{"compound": "zinc-blende ZnS", "space_group": "F-43m", "experiment": "band gap = 3.6 eV (sphalerite, at Γ)", "method": "HSE06@PBE", "computed largest energy gap near the Fermi level [eV]": 3.322, "computed energy gap between occupied and unoccupied states [eV]": 3.322}
{"compound": "Ge3Si3N8", "space_group": "P-6", "method": "r²SCAN", "computed largest energy gap near the Fermi level [eV]": 3.738, "computed energy gap between occupied and unoccupied states [eV]": 3.738}